First-principles data

hexagonal LaCo6Sn6 (P6/mmm) / r2SCAN / energy above hull: 171 meV/atom / cohesive energy: 3.99 eV/atom / states at Fermi level: 0.55 per eV per atom / unenhanced Sommerfeld coefficient: 16.9 mJ/(mol K²) / density: 8.86 g/cm³ / formation energy with spin-orbit coupling: -0.001 eV/atom
triclinic Zr6RhN (P-1) / r2SCAN / energy above hull: 70 meV/atom / cohesive energy: 6.22 eV/atom / states at Fermi level: 0.68 per eV per atom / unenhanced Sommerfeld coefficient: 12.72 mJ/(mol K²) / density: 7.10 g/cm³
orthorhombic BaCuIn (Pnma) / r2SCAN / energy above hull: 110 meV/atom / cohesive energy: 3.05 eV/atom / states at Fermi level: 0.19 per eV per atom / unenhanced Sommerfeld coefficient: 1.38 mJ/(mol K²) / density: 6.50 g/cm³
orthorhombic Mn2Pt3Cu (Pmmm) / r2SCAN / energy above hull: 0.0 meV/atom / cohesive energy: 5.15 eV/atom / states at Fermi level: 0.34 per eV per atom / unenhanced Sommerfeld coefficient: 4.74 mJ/(mol K²) / density: 14.7 g/cm³ / formation energy with spin-orbit coupling: -0.562 eV/atom
monoclinic SnTaSe4 (C2/c) / r2SCAN+rVV10 / energy above hull: 112 meV/atom / cohesive energy: 4.35 eV/atom / states at Fermi level: 0.19 per eV per atom / unenhanced Sommerfeld coefficient: 2.70 mJ/(mol K²) / density: 6.40 g/cm³ / formation energy with spin-orbit coupling: -0.576 eV/atom
rhombohedral CaPd2Al (R-3m) / r2SCAN / energy above hull: 76 meV/atom / cohesive energy: 4.25 eV/atom / states at Fermi level: 0.42 per eV per atom / unenhanced Sommerfeld coefficient: 3.92 mJ/(mol K²) / density: 5.83 g/cm³
hexagonal Eu2Zn2GeSi (P-6m2) / r2SCAN / energy above hull: 1 meV/atom / cohesive energy: 3.26 eV/atom / states at Fermi level: 0.59 per eV per atom / unenhanced Sommerfeld coefficient: 8.28 mJ/(mol K²) / density: 6.63 g/cm³
orthorhombic Sr3Zn3Si2 (Cmcm) / r2SCAN / energy above hull: 56 meV/atom / cohesive energy: 2.78 eV/atom / states at Fermi level: 0.44 per eV per atom / unenhanced Sommerfeld coefficient: 8.32 mJ/(mol K²) / density: 4.16 g/cm³
Th2PaS3 (P-3m1) / r2SCAN / energy above hull: 6 meV/atom / cohesive energy: 6.45 eV/atom / states at Fermi level: 0.93 per eV per atom / unenhanced Sommerfeld coefficient: 13.20 mJ/(mol K²) / density: 9.70 g/cm³ / formation energy with spin-orbit coupling: -1.932 eV/atom
monoclinic Sc3Rh2Ge4 (C2/m) / r2SCAN / energy above hull: 41 meV/atom / cohesive energy: 5.14 eV/atom / states at Fermi level: 0.56 per eV per atom / unenhanced Sommerfeld coefficient: 11.97 mJ/(mol K²) / density: 6.65 g/cm³
hexagonal Gd3Pt2In3 (P-62m) / r2SCAN / energy above hull: 26 meV/atom / cohesive energy: 4.78 eV/atom / states at Fermi level: 0.57 per eV per atom / unenhanced Sommerfeld coefficient: 10.80 mJ/(mol K²) / density: 10.51 g/cm³ / formation energy with spin-orbit coupling: -0.935 eV/atom
trigonal LaGdPI2 (P3m1) / r2SCAN+rVV10 / energy above hull: 7 meV/atom / cohesive energy: 4.77 eV/atom / states at Fermi level: 0.30 per eV per atom / unenhanced Sommerfeld coefficient: 3.55 mJ/(mol K²) / density: 5.81 g/cm³ / formation energy with spin-orbit coupling: -1.764 eV/atom
tetragonal Zr2Ru3Al (P4/mmm) / r2SCAN / energy above hull: 26 meV/atom / cohesive energy: 6.37 eV/atom / states at Fermi level: 0.29 per eV per atom / unenhanced Sommerfeld coefficient: 4.14 mJ/(mol K²) / density: 8.86 g/cm³
hexagonal Ti5AgSb3 (P6_3/mcm) / r2SCAN / energy above hull: 24 meV/atom / cohesive energy: 4.24 eV/atom / states at Fermi level: 0.58 per eV per atom / unenhanced Sommerfeld coefficient: 12.42 mJ/(mol K²) / density: 7.18 g/cm³ / formation energy with spin-orbit coupling: -0.474 eV/atom
K3BiOs2O9 (P-3m1) / r2SCAN / energy above hull: 57 meV/atom / cohesive energy: 4.53 eV/atom / states at Fermi level: 0.34 per eV per atom / unenhanced Sommerfeld coefficient: 12.0 mJ/(mol K²) / density: 6.94 g/cm³ / formation energy with spin-orbit coupling: -1.390 eV/atom
Mg2Pd3Sn2 (R3m) / r2SCAN / energy above hull: 0.0 meV/atom / cohesive energy: 3.82 eV/atom / states at Fermi level: 0.37 per eV per atom / unenhanced Sommerfeld coefficient: 6.16 mJ/(mol K²) / density: 7.80 g/cm³ / formation energy with spin-orbit coupling: -0.635 eV/atom
PtAgZn2 (Fm-3m) / r2SCAN / energy above hull: 38 meV/atom / cohesive energy: 3.22 eV/atom / states at Fermi level: 0.28 per eV per atom / unenhanced Sommerfeld coefficient: 2.68 mJ/(mol K²) / density: 12.21 g/cm³ / formation energy with spin-orbit coupling: -0.327 eV/atom
hexagonal Mg3Ga (P6_3/mmc) / r2SCAN / energy above hull: 36 meV/atom / cohesive energy: 2.08 eV/atom / states at Fermi level: 0.42 per eV per atom / unenhanced Sommerfeld coefficient: 3.96 mJ/(mol K²) / density: 2.96 g/cm³
trigonal Y3CuAu2 (P-3m1) / r2SCAN / energy above hull: 34 meV/atom / cohesive energy: 4.54 eV/atom / states at Fermi level: 0.50 per eV per atom / unenhanced Sommerfeld coefficient: 7.02 mJ/(mol K²) / density: 8.95 g/cm³ / formation energy with spin-orbit coupling: -0.707 eV/atom
cubic Mg3Pt4B3 (I-43d) / r2SCAN / energy above hull: 48 meV/atom / cohesive energy: 5.21 eV/atom / states at Fermi level: 0.12 per eV per atom / unenhanced Sommerfeld coefficient: 2.8 mJ/(mol K²) / density: 11.42 g/cm³ / formation energy with spin-orbit coupling: -0.547 eV/atom
monoclinic Ba2Rh2Si (C2/c) / r2SCAN / energy above hull: 77 meV/atom / cohesive energy: 4.46 eV/atom / states at Fermi level: 0.62 per eV per atom / unenhanced Sommerfeld coefficient: 7.35 mJ/(mol K²) / density: 6.76 g/cm³
orthorhombic Y2AuS (Cmcm) / r2SCAN / energy above hull: 5 meV/atom / cohesive energy: 5.26 eV/atom / states at Fermi level: 0.47 per eV per atom / unenhanced Sommerfeld coefficient: 4.44 mJ/(mol K²) / density: 7.41 g/cm³ / formation energy with spin-orbit coupling: -1.628 eV/atom
CdInSiF6 (C2) / r2SCAN / energy above hull: 53 meV/atom / cohesive energy: 4.19 eV/atom / states at Fermi level: 0.05 per eV per atom / unenhanced Sommerfeld coefficient: 1.17 mJ/(mol K²) / density: 4.84 g/cm³
PrNiGe3 (Cmmm) / r2SCAN / energy above hull: 7 meV/atom / states at Fermi level: 0.27 per eV per atom / unenhanced Sommerfeld coefficient: 3.15 mJ/(mol K²) / density: 7.33 g/cm³
rhombohedral ordered Ba0.25Sr0.75Pt2 (R3m) / r2SCAN / energy above hull: 6 meV/atom / cohesive energy: 5.33 eV/atom / states at Fermi level: 0.58 per eV per atom / unenhanced Sommerfeld coefficient: 4.08 mJ/(mol K²) / density: 13.39 g/cm³ / formation energy with spin-orbit coupling: -0.881 eV/atom
MgIr3Si7 (R-3c) / r2SCAN / energy above hull: 1 meV/atom / cohesive energy: 5.60 eV/atom / states at Fermi level: 0.26 per eV per atom / unenhanced Sommerfeld coefficient: 6.8 mJ/(mol K²) / density: 8.14 g/cm³ / formation energy with spin-orbit coupling: -0.521 eV/atom
monoclinic Cu3Zn2 (C2/m) / r2SCAN / energy above hull: 8 meV/atom / cohesive energy: 3.01 eV/atom / states at Fermi level: 0.25 per eV per atom / unenhanced Sommerfeld coefficient: 2.95 mJ/(mol K²) / density: 8.72 g/cm³
tetragonal LaMoN2 (P4/mmm) / r2SCAN / energy above hull: 32 meV/atom / cohesive energy: 5.95 eV/atom / states at Fermi level: 0.32 per eV per atom / unenhanced Sommerfeld coefficient: 3.00 mJ/(mol K²) / density: 7.58 g/cm³
tetragonal Sr2MgIn7 (P-4m2) / r2SCAN / energy above hull: 4 meV/atom / cohesive energy: 2.63 eV/atom / states at Fermi level: 0.25 per eV per atom / unenhanced Sommerfeld coefficient: 6.0 mJ/(mol K²) / density: 5.85 g/cm³
orthorhombic BiIn3Te4 (Immm) / r2SCAN+rVV10 / energy above hull: 66 meV/atom / cohesive energy: 2.88 eV/atom / states at Fermi level: 0.59 per eV per atom / unenhanced Sommerfeld coefficient: 11.12 mJ/(mol K²) / density: 7.13 g/cm³ / formation energy with spin-orbit coupling: -0.321 eV/atom
rhombohedral SrAg4In2Al (R-3m) / r2SCAN / energy above hull: 122 meV/atom / cohesive energy: 2.86 eV/atom / states at Fermi level: 0.32 per eV per atom / unenhanced Sommerfeld coefficient: 6.00 mJ/(mol K²) / density: 7.21 g/cm³
monoclinic La4Pt2In5 (P2/m) / r2SCAN / energy above hull: 84 meV/atom / cohesive energy: 4.38 eV/atom / states at Fermi level: 0.70 per eV per atom / unenhanced Sommerfeld coefficient: 18.0 mJ/(mol K²) / density: 8.30 g/cm³ / formation energy with spin-orbit coupling: -0.822 eV/atom